First-principles data

Ga4Pd2Sc (R-3m, No. 166), +1% uniaxial strain along [11-20] by PBEsol+DMFT => electronic specific-heat coefficient γ 5.985 mJ/(mol K²)
Ru3LuB (Pm-3m, No. 221) by PBEsol+DMFT => electronic specific-heat coefficient γ 21.320 mJ/(mol K²)